hexagonal La5 N1 Sn3 (space group P6$_3$/mcm, No. 193) was studied in r²SCAN, where its field gradient Vzz (Sn) equals 10.2 ×10²¹ V/m², its field gradient's asymmetry (Sn) equals 0.33, its field gradient Vzz (N) equals -0.08 ×10²¹ V/m², its field gradient's asymmetry (N) equals 0.00, its quadrupole coupling size (N) equals 0.040 MHz and its highest NQR line (N) equals 0.030 MHz.

monoclinic Cl8 Mn1 Na1 Pb2 (space group P2/m, No. 10) was studied in r²SCAN+U+rVV10, where its field gradient Vzz (Na) equals 0.52 ×10²¹ V/m², its field gradient's asymmetry (Na) equals 0.04, its quadrupole coupling size (Na) equals 1.31 MHz, its highest NQR line (Na) equals 0.655 MHz, its field gradient Vzz (Pb) equals -3.20 ×10²¹ V/m² and its field gradient's asymmetry (Pb) equals 0.83.

CsNaPdAs2 (space group Cmcm) was studied in r²SCAN+rVV10, where its field gradient Vzz (Cs) equals -6.45 ×10²¹ V/m², its field gradient's asymmetry (Cs) equals 0.43, its quadrupole coupling size (Cs) equals 0.535 MHz, its highest NQR line (Cs) equals 0.112 MHz, its field gradient Vzz (Na) equals 0.48 ×10²¹ V/m² and its field gradient's asymmetry (Na) equals 0.98.

Ni3MoTe4 (space group P-43m) was studied in r²SCAN, where its field gradient Vzz (Ni) equals -0.13 ×10²¹ V/m², its field gradient's asymmetry (Ni) equals 0.00, its quadrupole coupling size (Ni) equals 0.517 MHz, its highest NQR line (Ni) equals 0.258 MHz, its field gradient Vzz (Mo) equals 0.00 ×10²¹ V/m² and its field gradient Vzz (Te) equals -11.9 ×10²¹ V/m².

Within r²SCAN, monoclinic Cu2 Ga5 La5 (space group C2/m, No. 12) is found to have a field gradient Vzz (Cu) of 6.30 ×10²¹ V/m², a field gradient's asymmetry (Cu) of 0.23, a quadrupole coupling size (Cu) of 33.5 MHz and a highest NQR line (Cu) of 16.9 MHz.

Within r²SCAN, orthorhombic Pt3 Rh2 V1 (space group Fddd, No. 70) is found to have a field gradient Vzz (V) of 1.11 ×10²¹ V/m², a quadrupole coupling size (V) of 1.39 MHz, a highest NQR line (V) of 0.297 MHz and a field gradient Vzz (Rh) of 1.19 ×10²¹ V/m².

Within r²SCAN, tetragonal Ni2 Sn2 Zr1 (space group P4/nmm, No. 129) is found to have a field gradient Vzz (Zr) of 3.90 ×10²¹ V/m², a field gradient's asymmetry (Zr) of 0.00, a quadrupole coupling size (Zr) of 16.6 MHz and a highest NQR line (Zr) of 4.98 MHz.

cuprostibite (Cu$_2$Sb) was studied in r²SCAN, where its field gradient Vzz (Sb) equals -8.17 ×10²¹ V/m², its field gradient's asymmetry (Sb) equals 0.00, its quadrupole coupling size (Sb) equals 107 MHz and its highest NQR line (Sb) equals 32.2 MHz.

Within r²SCAN+rVV10, RbSnSeS2 (space group P-1) is found to have a field gradient Vzz (Rb) of 2.29 ×10²¹ V/m², a field gradient's asymmetry (Rb) of 0.29, a quadrupole coupling size (Rb) of 7.41 MHz, a highest NQR line (Rb) of 3.76 MHz, a field gradient Vzz (Sn) of -5.64 ×10²¹ V/m² and a field gradient's asymmetry (Sn) of 0.39.

rhombohedral Au3 Fr1 K2 Sb2 (space group R$\bar{3}$m, No. 166) was studied in r²SCAN+rVV10, where its field gradient Vzz (Fr) equals -8.90 ×10²¹ V/m², its field gradient's asymmetry (Fr) equals 0.00, its field gradient Vzz (K) equals 1.37 ×10²¹ V/m², its field gradient's asymmetry (K) equals 0.00, its quadrupole coupling size (K) equals 2.00 MHz and its highest NQR line (K) equals 1.00 MHz.

Li5MnO4 (space group P-1) was studied in r²SCAN+U, where its field gradient Vzz (Mn) equals 5.98 ×10²¹ V/m², its field gradient's asymmetry (Mn) equals 0.11, its quadrupole coupling size (Mn) equals 47.7 MHz and its highest NQR line (Mn) equals 14.3 MHz.

Within r²SCAN, orthorhombic In4 Rh1 Y1 (space group Cmcm, No. 63) is found to have a field gradient Vzz (Y) of 6.14 ×10²¹ V/m², a field gradient's asymmetry (Y) of 0.21, a field gradient Vzz (Rh) of 3.60 ×10²¹ V/m² and a field gradient's asymmetry (Rh) of 0.02.

Sc5P4O (space group I4) was studied in r²SCAN, where its field gradient Vzz (P) equals 0.71 ×10²¹ V/m², its field gradient's asymmetry (P) equals 0.16, its field gradient Vzz (O) equals -2.93 ×10²¹ V/m², its field gradient's asymmetry (O) equals 0.00, its quadrupole coupling size (O) equals 1.82 MHz and its highest NQR line (O) equals 0.545 MHz.

monoclinic Al5 Ni2 Ti4 (space group P2/m, No. 10) was studied in r²SCAN, where its field gradient Vzz (Ni) equals 4.56 ×10²¹ V/m², its field gradient's asymmetry (Ni) equals 0.71, its quadrupole coupling size (Ni) equals 17.9 MHz and its highest NQR line (Ni) equals 9.65 MHz.

tetragonal Al1 Pt9 Ti2 (space group P4/mmm, No. 123) was studied in r²SCAN, where its field gradient Vzz (Ti) equals 0.15 ×10²¹ V/m², its field gradient's asymmetry (Ti) equals 0.00, its quadrupole coupling size (Ti) equals 0.913 MHz, its highest NQR line (Ti) equals 0.196 MHz, its field gradient Vzz (Al) equals 0.09 ×10²¹ V/m² and its field gradient's asymmetry (Al) equals 0.00.

HfAu9 (space group C2/m) was studied in r²SCAN, where its field gradient Vzz (Hf) equals 5.70 ×10²¹ V/m², its quadrupole coupling size (Hf) equals 465 MHz and its highest NQR line (Hf) equals 96.4 MHz.

tetragonal Rh5 Ti1 Zn4 (space group P4/mmm, No. 123) was studied in r²SCAN, where its field gradient Vzz (Ti) equals 1.60 ×10²¹ V/m², its field gradient's asymmetry (Ti) equals 0.00, its quadrupole coupling size (Ti) equals 9.55 MHz and its highest NQR line (Ti) equals 2.05 MHz.

Within r²SCAN, orthorhombic Au3 Ca2 Sb1 (space group Pmm2, No. 25) is found to have a field gradient Vzz (Sb) of -15.1 ×10²¹ V/m², a field gradient's asymmetry (Sb) of 0.96, a quadrupole coupling size (Sb) of 198 MHz and a highest NQR line (Sb) of 52.7 MHz.

Tl2GaF8 (space group C2/m) was studied in r²SCAN, where its field gradient Vzz (Tl) equals -11.5 ×10²¹ V/m², its field gradient's asymmetry (Tl) equals 0.07, its field gradient Vzz (Ga) equals -5.55 ×10²¹ V/m², its field gradient's asymmetry (Ga) equals 0.18, its quadrupole coupling size (Ga) equals 22.9 MHz and its highest NQR line (Ga) equals 11.5 MHz.

Within r²SCAN, orthorhombic ordered W$_{0.5}$Mo$_{0.5}$ (space group Imma, No. 74) is found to have a field gradient Vzz (W) of -1.90 ×10²¹ V/m², a field gradient's asymmetry (W) of 0.72, a field gradient Vzz (Mo) of 0.89 ×10²¹ V/m², a field gradient's asymmetry (Mo) of 0.78, a quadrupole coupling size (Mo) of 0.472 MHz and a highest NQR line (Mo) of 0.129 MHz.

triclinic C$_{19}$H$_{12}$ClN$_5$O$_2$S (space group P$\bar{1}$, No. 2) was studied in r²SCAN+rVV10, where its field gradient Vzz (S) equals 15.8 ×10²¹ V/m², its field gradient's asymmetry (S) equals 0.61, its quadrupole coupling size (S) equals 26.5 MHz, its highest NQR line (S) equals 14.1 MHz, its field gradient Vzz (Cl) equals 34.8 ×10²¹ V/m² and its field gradient's asymmetry (Cl) equals 0.08.

Within r²SCAN+rVV10, rhombohedral Ag2 Cl6 Cs1 In1 (space group R3, No. 146) is found to have a field gradient Vzz (Cs) of 8.28 ×10²¹ V/m², a field gradient's asymmetry (Cs) of 0.00, a quadrupole coupling size (Cs) of 0.686 MHz, a highest NQR line (Cs) of 0.147 MHz, a field gradient Vzz (In) of -1.45 ×10²¹ V/m² and a field gradient's asymmetry (In) of 0.00.

Rb2KRuOF5 (space group I4mm) was studied in r²SCAN, where its field gradient Vzz (Rb) equals -0.90 ×10²¹ V/m², its field gradient's asymmetry (Rb) equals 0.57, its quadrupole coupling size (Rb) equals 2.90 MHz, its highest NQR line (Rb) equals 1.53 MHz, its field gradient Vzz (K) equals -0.40 ×10²¹ V/m² and its field gradient's asymmetry (K) equals 0.00.

C3H5LiO2 (space group P21/c) was studied in r²SCAN+rVV10, where its field gradient Vzz (Li) equals 0.086 ×10²¹ V/m², its field gradient's asymmetry (Li) equals 0.45, its quadrupole coupling size (Li) equals 0.083 MHz and its highest NQR line (Li) equals 0.043 MHz.

Within r²SCAN, tetragonal Hf1 In1 Rh2 (space group P4/mmm, No. 123) is found to have a field gradient Vzz (Rh) of -2.72 ×10²¹ V/m², a field gradient's asymmetry (Rh) of 0.00, a field gradient Vzz (Hf) of 6.15 ×10²¹ V/m², a field gradient's asymmetry (Hf) of 0.00, a quadrupole coupling size (Hf) of 501 MHz and a highest NQR line (Hf) of 107 MHz.

monoclinic N1 S2 Zr8 (space group C2/m, No. 12) was studied in r²SCAN, where its field gradient Vzz (N) equals 0.84 ×10²¹ V/m², its field gradient's asymmetry (N) equals 0.24, its quadrupole coupling size (N) equals 0.417 MHz, its highest NQR line (N) equals 0.338 MHz, its field gradient Vzz (S) equals -2.81 ×10²¹ V/m² and its field gradient's asymmetry (S) equals 0.96.

Within r²SCAN, Sc3Mg2Zr3 (space group Immm) is found to have a field gradient Vzz (Mg) of -0.49 ×10²¹ V/m², a field gradient's asymmetry (Mg) of 0.05, a quadrupole coupling size (Mg) of 2.37 MHz and a highest NQR line (Mg) of 0.710 MHz.

VRu2P (space group Cmcm) was studied in r²SCAN, where its field gradient Vzz (V) equals -0.55 ×10²¹ V/m², its field gradient's asymmetry (V) equals 0.37, its quadrupole coupling size (V) equals 0.688 MHz, its highest NQR line (V) equals 0.145 MHz, its field gradient Vzz (Ru) equals 4.69 ×10²¹ V/m² and its field gradient's asymmetry (Ru) equals 0.45.

tetragonal Cu1 Ga4 Pt3 Y2 (space group P$\bar{4}$m2, No. 115) was studied in r²SCAN, where its field gradient Vzz (Y) equals 5.22 ×10²¹ V/m², its field gradient's asymmetry (Y) equals 0.10, its field gradient Vzz (Cu) equals 2.21 ×10²¹ V/m², its field gradient's asymmetry (Cu) equals 0.00, its quadrupole coupling size (Cu) equals 11.8 MHz and its highest NQR line (Cu) equals 5.88 MHz.

rhombohedral Fe3 Pt1 (space group R$\bar{3}$m, No. 166) was studied in r²SCAN, where its field gradient Vzz (Fe) equals 2.35 ×10²¹ V/m² and its field gradient's asymmetry (Fe) equals 0.71.

Within r²SCAN, Pd2ZnIn2 (space group P-3m1) is found to have a field gradient Vzz (Pd) of -1.87 ×10²¹ V/m², a field gradient's asymmetry (Pd) of 0.00, a quadrupole coupling size (Pd) of 29.9 MHz, a highest NQR line (Pd) of 8.96 MHz, a field gradient Vzz (Zn) of 6.81 ×10²¹ V/m² and a field gradient's asymmetry (Zn) of 0.00.

Within r²SCAN, NdCo2Ge2 (space group I4/mmm) is found to have a field gradient Vzz (Co) of -2.63 ×10²¹ V/m², a field gradient's asymmetry (Co) of 0.98, a quadrupole coupling size (Co) of 26.7 MHz, a highest NQR line (Co) of 5.13 MHz, a field gradient Vzz (Ge) of 9.26 ×10²¹ V/m² and a field gradient's asymmetry (Ge) of 0.07.